triclinic Sc-Sn compound Sc$_{13}$Sn$_2$ (P$\bar{1}$); DFT-r2SCAN; net moment: 0.0 μB/atom
orthorhombic strontium iron indium oxide Sr$_2$FeInO$_5$ (Cmc2$_1$); r²SCAN+U; net moment: 0.0 μB/atom
Mn3Pd6Zn (P-1); DFT-r2SCAN; net moment: 0.0 μB/atom
triclinic lithium manganese chloride LiMn$_2$Cl$_6$ (P1); r²SCAN+U; net moment: 0.0 μB/atom
monoclinic iron copper antimonide Fe$_3$CuSb$_8$ (P2/m); DFT-r2SCAN; net moment: 0.0 μB/atom
SrCu3O4 (Cmmm); PBEsol+U; net moment: 0.3 μB/atom
cubic lanthanum bismuth oxide La$_3$BiO (Pm$\bar{3}$m); r²SCAN+rVV10; net moment: 0.0 μB/atom
Ge3W2O12 (R-3c); DFT-r2SCAN; net moment: 0.0 μB/atom
monoclinic K$_2$WCl$_4$F$_2$ (C2/m); r²SCAN+U+rVV10; net moment: 0.0 μB/atom
B2 MnNi; DFT-r2SCAN; net moment: 2.4 μB/atom
cubic C$_4$H$_{12}$Br$_4$FeP (F$\bar{4}$3m), at 1 GPa; DFT-r2SCAN; net moment: 0.2 μB/atom
AgCuF6 (P312); DFT-r2SCAN; net moment: 0.0 μB/atom
orthorhombic lutetium iron silicide Lu$_3$Fe$_2$Si$_3$ (Cmcm); DFT-PBEsol; net moment: 0.0 μB/atom
monoclinic Ca$_{10}$As$_2$S$_7$ (C2/m); DFT-r2SCAN; net moment: 0.0 μB/atom
trigonal rubidium potassium niobium bromide RbKNbBr$_6$ (P$\bar{3}$1c); r²SCAN+rVV10; net moment: 0.1 μB/atom
monoclinic Pt-Cu-Ni compound Pt$_{10}$CuNi (P2/m); mBEEF; net moment: 0.2 μB/atom
orthorhombic LaCo$_2$AsN (Cmcm); DFT-r2SCAN; net moment: 0.0 μB/atom
tetragonal scandium vanadium rhodium boride Sc$_2$VRh$_5$B$_2$ (P4/mbm); DFT-r2SCAN; net moment: 0.0 μB/atom
triclinic Ga$_3$Hf$_4$N$_4$Cl$_4$ (P$\bar{1}$); r²SCAN+rVV10; net moment: 0.0 μB/atom
orthorhombic strontium calcium chromium fluoride SrCa$_2$CrF$_8$ (Pmmm); r²SCAN+U; net moment: 0.0 μB/atom
Cd3Te2Se (Cc); DFT-r2SCAN; net moment: 0.0 μB/atom